## rhombohedral BiScSrBaO6 (R3)
AK13 results
mean electron mass: 0.58 m_e

## ZnVO(AsO4) (Pnma)
r2SCAN meta-GGA results
mean electron mass: 16.00 m_e

## Na2PuO3 (C2/c)
r2SCAN meta-GGA results
mean electron mass: 8.90 m_e

## C6H8FeKN3O10 (P2/c)
r²SCAN+U+rVV10 results
mean electron mass: 2.90 m_e

## tetragonal LuOI (P4/nmm)
r²SCAN+rVV10 results
mean electron mass: 2.00 m_e

## trigonal ZnLiNaTe2 (P3m1)
r2SCAN meta-GGA results
mean electron mass: 0.15 m_e

## monoclinic SnCrNaS4 (Pm)
r2SCAN meta-GGA results
mean electron mass: 0.65 m_e

## monoclinic IrInCa2O6 (P21/c)
r2SCAN meta-GGA results
mean electron mass: 5.80 m_e